| compound | space group | functional | result |
|---|---|---|---|
| Ag2PdAlF6 | P-1 | DFT (r2SCAN) | Ag 4d PDOS per atom integrated over occupied states 9.9; occupied Ag 4d band centre relative to the VBM -1.95 eV; Pd 4d PDOS per atom integrated over occupied states 8.9; occupied Pd 4d band centre relative to the VBM -1.12 eV; Al 3p PDOS per atom integrated over occupied states 0.5; occupied Al 3p band centre relative to the VBM -6.09 eV |
| AgCuF8Ni2 | Cmmm, No. 65 | r2SCAN+U | Ag 4d PDOS per atom integrated over occupied states 9.3; occupied Ag 4d band centre relative to the VBM -2.64 eV; Cu 3d PDOS per atom integrated over occupied states 9.1; occupied Cu 3d band centre relative to the VBM -3.34 eV; Ni 3d PDOS per atom integrated over occupied states 8.1; occupied Ni 3d band centre relative to the VBM -2.51 eV |
| Fe2KSe3 | Cmcm, No. 63 | DFT (r2SCAN) | K 3p PDOS per atom integrated over occupied states 6.0; occupied K 3p band centre relative to the VBM -13.92 eV; Fe 3d PDOS per atom integrated over occupied states 6.4; occupied Fe 3d band centre relative to the VBM -3.17 eV; Se 4p PDOS per atom integrated over occupied states 4.8; occupied Se 4p band centre relative to the VBM -2.62 eV |
| Co3Ni2Rh2 | C2/m, No. 12 | DFT (r2SCAN) | Co 3d PDOS per atom integrated over occupied states 7.7; centre of gravity of the occupied Co 3d states with respect to the Fermi energy -2.97 eV; Ni 3d PDOS per atom integrated over occupied states 8.8; centre of gravity of the occupied Ni 3d states with respect to the Fermi energy -2.21 eV; Rh 4d PDOS per atom integrated over occupied states 8.4; centre of gravity of the occupied Rh 4d states with respect to the Fermi energy -3.21 eV |
| Ta4Pt5Ge5 | I-4 | DFT (r2SCAN) | Ge 4p PDOS per atom integrated over occupied states 3.0; occupied Ge 4p band centre relative to the VBM -2.93 eV |
| In2LaPt | Cmcm, No. 63 | DFT (r2SCAN) | La 5d PDOS per atom integrated over occupied states 2.0; centre of gravity of the occupied La 5d states with respect to the Fermi energy -2.33 eV; La 4f PDOS per atom integrated over occupied states 0.2; centre of gravity of the occupied La 4f states with respect to the Fermi energy -1.67 eV; Pt 5d PDOS per atom integrated over occupied states 9.0; centre of gravity of the occupied Pt 5d states with respect to the Fermi energy -3.28 eV |
| AlGeLaO5 | C2/c, No. 15 | DFT (r2SCAN) | Ge 4s PDOS per atom integrated over occupied states 0.5; occupied Ge 4s band centre relative to the VBM -7.47 eV; Ge 4p PDOS per atom integrated over occupied states 1.0; occupied Ge 4p band centre relative to the VBM -4.44 eV; O 2p PDOS per atom integrated over occupied states 5.0; occupied O 2p band centre relative to the VBM -2.54 eV |
| Ba2Nb6O21Te2 | C2/m, No. 12 | DFT (r2SCAN) | Te 5p PDOS per atom integrated over occupied states 1.9; occupied Te 5p band centre relative to the VBM -3.83 eV; O 2p PDOS per atom integrated over occupied states 4.9; occupied O 2p band centre relative to the VBM -2.24 eV |
| CuPuBr5 | C2/c | r2SCAN+U+rVV10 | Cu 3d PDOS per atom integrated over occupied states 9.8; occupied Cu 3d band centre relative to the VBM -1.51 eV; Pu 6d PDOS per atom integrated over occupied states 2.2; Pu 5f PDOS per atom integrated over occupied states 5.0; occupied Pu 5f band centre relative to the VBM -1.51 eV; Br 4p PDOS per atom integrated over occupied states 5.3 |
| AgGeHfO5 | C2/c, No. 15 | DFT (r2SCAN) | Ge 4p PDOS per atom integrated over occupied states 0.9; occupied Ge 4p band centre relative to the VBM -4.39 eV; O 2p PDOS per atom integrated over occupied states 5.0; occupied O 2p band centre relative to the VBM -2.66 eV |
| O2RbYb | R-3m, No. 166 | DFT (r2SCAN) | Rb 4p PDOS per atom integrated over occupied states 5.9; occupied Rb 4p band centre relative to the VBM -11.10 eV; Yb 5d PDOS per atom integrated over occupied states 1.2; occupied Yb 5d band centre relative to the VBM -2.82 eV; Yb 4f PDOS per atom integrated over occupied states 13.1; occupied Yb 4f band centre relative to the VBM -1.52 eV |
| Mn2RhTi3 | P4/mmm, No. 123 | DFT (r2SCAN) | Ti 3d PDOS per atom integrated over occupied states 2.9; centre of gravity of the occupied Ti 3d states with respect to the Fermi energy -2.03 eV; Mn 3d PDOS per atom integrated over occupied states 6.0; centre of gravity of the occupied Mn 3d states with respect to the Fermi energy -1.63 eV; Rh 4d PDOS per atom integrated over occupied states 8.3; centre of gravity of the occupied Rh 4d states with respect to the Fermi energy -3.45 eV |
| Al3MnSi2Y3 | P-62m, No. 189 | DFT (r2SCAN) | Y 4d PDOS per atom integrated over occupied states 2.3; centre of gravity of the occupied Y 4d states with respect to the Fermi energy -2.52 eV; Mn 3d PDOS per atom integrated over occupied states 5.7; centre of gravity of the occupied Mn 3d states with respect to the Fermi energy -2.79 eV; Al 3p PDOS per atom integrated over occupied states 2.3; centre of gravity of the occupied Al 3p states with respect to the Fermi energy -3.28 eV |
| CsTlVS3 | P-1 | r2SCAN+rVV10 | Cs 5p PDOS per atom integrated over occupied states 6.0; occupied Cs 5p band centre relative to the VBM -8.65 eV; Tl 6s PDOS per atom integrated over occupied states 1.9; occupied Tl 6s band centre relative to the VBM -4.82 eV; Tl 6p PDOS per atom integrated over occupied states 1.0; V 3d PDOS per atom integrated over occupied states 3.8 |
| HO7RbSe2Zn2 | P-1, No. 2 | DFT (r2SCAN) | Se 4p PDOS per atom integrated over occupied states 2.1; occupied Se 4p band centre relative to the VBM -4.63 eV; O 2p PDOS per atom integrated over occupied states 5.1; occupied O 2p band centre relative to the VBM -2.59 eV |
| RbSe4Ta2 | C2/m, No. 12 | r2SCAN+rVV10 | Rb 4p PDOS per atom integrated over occupied states 6.0; centre of gravity of the occupied Rb 4p states with respect to the Fermi energy -12.01 eV; Ta 5d PDOS per atom integrated over occupied states 3.9; Se 4p PDOS per atom integrated over occupied states 4.6; centre of gravity of the occupied Se 4p states with respect to the Fermi energy -3.41 eV |
| Nb3O14PSr4 | P1, No. 1 | DFT (r2SCAN) | Nb 4d PDOS per atom integrated over occupied states 2.6; occupied Nb 4d band centre relative to the VBM -4.13 eV; P 3p PDOS per atom integrated over occupied states 1.0; occupied P 3p band centre relative to the VBM -5.30 eV; O 2p PDOS per atom integrated over occupied states 5.0; occupied O 2p band centre relative to the VBM -2.77 eV |
| CuHf4NiSb2 | Pm, No. 6 | DFT (r2SCAN) | Hf 5d PDOS per atom integrated over occupied states 3.2; centre of gravity of the occupied Hf 5d states with respect to the Fermi energy -2.19 eV; Ni 3d PDOS per atom integrated over occupied states 8.8; centre of gravity of the occupied Ni 3d states with respect to the Fermi energy -2.40 eV; Cu 3d PDOS per atom integrated over occupied states 9.6; centre of gravity of the occupied Cu 3d states with respect to the Fermi energy -3.77 eV |
| BaPtZn | Pnma, No. 62 | DFT (r2SCAN) | Ba 5p PDOS per atom integrated over occupied states 6.0; centre of gravity of the occupied Ba 5p states with respect to the Fermi energy -13.79 eV; Pt 5d PDOS per atom integrated over occupied states 9.5; centre of gravity of the occupied Pt 5d states with respect to the Fermi energy -2.89 eV; Zn 3d PDOS per atom integrated over occupied states 10; centre of gravity of the occupied Zn 3d states with respect to the Fermi energy -7.35 eV |
| AgBiYb | P6_3mc, No. 186 | r2SCAN+rVV10 | Yb 5d PDOS per atom integrated over occupied states 1.8; Yb 4f PDOS per atom integrated over occupied states 13.9; centre of gravity of the occupied Yb 4f states with respect to the Fermi energy -0.35 eV; Ag 4d PDOS per atom integrated over occupied states 9.8; centre of gravity of the occupied Ag 4d states with respect to the Fermi energy -5.77 eV; Bi 6s PDOS per atom integrated over occupied states 1.5 |
| Ge2PdRhY | P4/nmm, No. 129 | DFT (r2SCAN) | Y 4d PDOS per atom integrated over occupied states 1.9; centre of gravity of the occupied Y 4d states with respect to the Fermi energy -2.68 eV; Rh 4d PDOS per atom integrated over occupied states 8.4; centre of gravity of the occupied Rh 4d states with respect to the Fermi energy -3.02 eV; Pd 4d PDOS per atom integrated over occupied states 9.2; centre of gravity of the occupied Pd 4d states with respect to the Fermi energy -4.01 eV |
| UFe2B6 | Immm | DFT (r2SCAN) | B 2p PDOS per atom integrated over occupied states 2.5; centre of gravity of the occupied B 2p states with respect to the Fermi energy -5.45 eV |
| Al2Fe3W | P4/mmm, No. 123 | DFT (r2SCAN) | W 5d PDOS per atom integrated over occupied states 5.0; centre of gravity of the occupied W 5d states with respect to the Fermi energy -2.70 eV; Fe 3d PDOS per atom integrated over occupied states 6.9; centre of gravity of the occupied Fe 3d states with respect to the Fermi energy -2.27 eV; Al 3p PDOS per atom integrated over occupied states 2.5; centre of gravity of the occupied Al 3p states with respect to the Fermi energy -3.91 eV |
| BaZn11 | I4_1/amd, No. 141 | DFT (r2SCAN) | Ba 5p PDOS per atom integrated over occupied states 6.0; centre of gravity of the occupied Ba 5p states with respect to the Fermi energy -13.42 eV; Zn 3d PDOS per atom integrated over occupied states 10; centre of gravity of the occupied Zn 3d states with respect to the Fermi energy -7.76 eV |
| Ba2Ge3In6 | P-62m, No. 189 | DFT (r2SCAN) | Ge 4s PDOS per atom integrated over occupied states 1.5; centre of gravity of the occupied Ge 4s states with respect to the Fermi energy -8.17 eV; Ge 4p PDOS per atom integrated over occupied states 3.1; centre of gravity of the occupied Ge 4p states with respect to the Fermi energy -2.72 eV |
| BaTcO4Cl | C2/m | DFT (r2SCAN) | Ba 5p PDOS per atom integrated over occupied states 5.9; occupied Ba 5p band centre relative to the VBM -10.79 eV; Tc 4d PDOS per atom integrated over occupied states 4.2; occupied Tc 4d band centre relative to the VBM -5.74 eV; O 2p PDOS per atom integrated over occupied states 4.7; occupied O 2p band centre relative to the VBM -3.41 eV |
| HfIn | P4/mmm, No. 123 | DFT (r2SCAN) | Hf 5d PDOS per atom integrated over occupied states 3.1; centre of gravity of the occupied Hf 5d states with respect to the Fermi energy -1.80 eV; In 5s PDOS per atom integrated over occupied states 1.0; centre of gravity of the occupied In 5s states with respect to the Fermi energy -6.39 eV; In 5p PDOS per atom integrated over occupied states 2.3; centre of gravity of the occupied In 5p states with respect to the Fermi energy -3.20 eV |
| BaSb4Sn3 | Pnma, No. 62 | r2SCAN+rVV10 | Ba 5p PDOS per atom integrated over occupied states 6.0; centre of gravity of the occupied Ba 5p states with respect to the Fermi energy -13.82 eV; Sn 5s PDOS per atom integrated over occupied states 1.6; centre of gravity of the occupied Sn 5s states with respect to the Fermi energy -6.99 eV; Sn 5p PDOS per atom integrated over occupied states 2.3; centre of gravity of the occupied Sn 5p states with respect to the Fermi energy -3.20 eV |
| CoAu2(CN)8·8H2O | P-1 | r2SCAN+rVV10 | O 2p PDOS per atom integrated over occupied states 5.0; occupied O 2p band centre relative to the VBM -5.14 eV; N 2p PDOS per atom integrated over occupied states 3.6; occupied N 2p band centre relative to the VBM -4.26 eV; H 1s PDOS per atom integrated over occupied states 0.4; occupied H 1s band centre relative to the VBM -8.23 eV |
| AuBa6PdPt2 | R3, No. 146 | DFT (r2SCAN) | Ba 5p PDOS per atom integrated over occupied states 6.0; centre of gravity of the occupied Ba 5p states with respect to the Fermi energy -14.08 eV; Pd 4d PDOS per atom integrated over occupied states 9.7; centre of gravity of the occupied Pd 4d states with respect to the Fermi energy -2.68 eV; Pt 5d PDOS per atom integrated over occupied states 9.5; centre of gravity of the occupied Pt 5d states with respect to the Fermi energy -2.74 eV |
| HfRhIrAl | I-4m2 | DFT (r2SCAN) | Al 3p PDOS per atom integrated over occupied states 2.2; centre of gravity of the occupied Al 3p states with respect to the Fermi energy -4.13 eV |
| C16H6N4O4 | P2_1, No. 4 | r2SCAN+rVV10 | C 2p PDOS per atom integrated over occupied states 2.6; occupied C 2p band centre relative to the VBM -5.00 eV; H 1s PDOS per atom integrated over occupied states 0.7; occupied H 1s band centre relative to the VBM -5.88 eV; O 2p PDOS per atom integrated over occupied states 4.3; occupied O 2p band centre relative to the VBM -3.53 eV |